DFT results

According to r2SCAN shifted to the HSE06 gap, GdO(OH) in P21/m has a static index of refraction (electronic only) of 1.88, an ε$_∞$ of 3.53, an index of refraction at 589 nm of 1.91, an optical anisotropy Δn in the long-wavelength limit of 0.051, an optical anisotropy Δn (589 nm) of 0.053 and an Abbe number V$_d$ of 47. At the r²SCAN level, Ca3Ga2Si3O12 in Ia-3d shows a Ga 4s orbital occupancy per atom of 0.5, an occupied Ga 4s band centre relative to the VBM of -6.27 eV, a Ga 4p orbital occupancy per atom of 0.8, an occupied Ga 4p band centre relative to the VBM of -4.10 eV, a Si 3p orbital occupancy per atom of 0.9 and an occupied Si 3p band centre relative to the VBM of -3.77 eV. According to r2SCAN+U, PdNiO$_3$ in C2/c, No. 15 has an energy above hull (E$_{hull}$) of 151 meV atom⁻¹ and a density of 6.29 g cm⁻³. At the r2SCAN+rVV10 level, Ge$_{0.18}$As$_{0.42}$Te$_{0.4}$ glass (remark: a learned potential made the glass) shows an ε$_∞$ of 15.2 and an ε$_s$ of 22.7.